Computed values

PBEsol, harmonic gives CrB2 (space group R-3m) an ω_upper/ω_lower for the first phonon band gap (PBEsol, 1 if none) of 1, a ZPE (PBEsol) of 102.2 meV atom⁻¹ and a harmonic lattice entropy at 298 K from PBEsol phonons of 29.7 J/(mol K). In experiments on CrB2 (P6/mmm), the standard entropy is 9.32 cal/(mol K) (298 K). PBEsol, harmonic gives ThFe₂B₂ (space group Fddd, orthorhombic) an ω_upper/ω_lower for the first phonon band gap (PBEsol, 1 if none) of 1.11, a ZPE (PBEsol) of 61.9 meV atom⁻¹ and a harmonic lattice entropy at 298 K from PBEsol phonons of 114.5 J/(mol K). PBEsol, harmonic predicts that NiO (space group Fm-3m) has an ω_upper/ω_lower for the first phonon band gap (PBEsol, 1 if none) of 1, a ZPE (PBEsol) of 52.2 meV atom⁻¹, a harmonic lattice entropy at 298 K from PBEsol phonons of 42.4 J/(mol K) and a harmonic volumetric lattice heat capacity CV/V at 298 K (PBEsol) of 4.03 MJ/(m³·K). Experiment gives it a standard entropy of 38 J/(mol K) (cubic, 298 K). PBEsol, harmonic predicts that CaFe₄As₁₂ (space group Im3̄, cubic) has an ω_upper/ω_lower for the first phonon band gap (PBEsol, 1 if none) of 1, a ZPE (PBEsol) of 35.5 meV atom⁻¹ and a harmonic lattice entropy at 298 K from PBEsol phonons of 503 J/(mol K).